Calculated properties

Cd2Hg2ZnTe5 (R3m, No. 160)
functional: HSEsol
unit cell volume (hexagonal axes): 982.0 Å³
number of formula units Z: 3

TaV2W3 (Amm2, No. 38)
functional: MS-PBEl
unit cell volume: 182.8 Å³
number of atoms in the cell: 12
volume per atom: 15.24 Å³

MgTi2C (R-3m, No. 166)
functional: PET-OMat-S (machine-learned potential)
unit cell volume (hexagonal axes): 185.1 Å³
number of atoms in the cell: 12

KBa2PtO6 (P4/mmm)
functional: r2SCAN
unit cell volume (10 atoms): 155.0 Å³
volume per atom: 15.50 Å³